Mg6Se5S in C2/m, #12; r2SCAN+rVV10; magnetic moment per formula unit: 0.00 μB
Ca8InN4 in I4/m, #87; r2SCAN; net moment per formula unit: 0.96 μB
AlGeTe3 in P-31m, #162; HSE06+D3; total moment μ_tot: 0.00 μB per formula unit
Sr4MnVO8 in Cmmm, #65; r2SCAN; total magnetization per formula unit: 0.00 Bohr magnetons
Y2AlMoO6 in P21/c, #14; r2SCAN+U; total magnetic moment: 0.00 μB per formula unit
PtIrBr7 in Fddd; r2SCAN+rVV10; net magnetic moment: 0.00 μB/formula unit
MnV2SbO8 in Cmmm, #65; r2SCAN+U; total spin moment per formula unit: 6.0 μB
FeOs in P-6m2, #187; r2SCAN; magnetic moment: 0.00 μB/formula unit
Ca2MgBe6Al3P9 in P63, #173; r2SCAN; total magnetic moment per formula unit: 0.00 μB
CaAl2ThO6 in Pmc21, #26; r2SCAN; magnetic moment: 0.00 μB per formula unit
Li2Zn(CO3)2 in P-1, #2; r2SCAN+rVV10; net magnetic moment: 0.00 μB/formula unit
RbAgBr3 in I4/mmm, #139; r2SCAN+rVV10; total magnetic moment: 0.00 μB/formula unit
BeHfTe in P4/nmm, #129; r2SCAN; total magnetic moment: 0.00 μB per formula unit
Ge2RhVTe6 in R3, #146; LDA (remark: another spin order may be lower); total spin moment: 2.13 μB per formula unit
La3NbSb5 in P63/mcm, #193; r2SCAN+rVV10; total magnetic moment: 0.00 μB per formula unit
Rh7Al in Fm-3m, #225; r2SCAN; magnetic moment: 0.00 μB per formula unit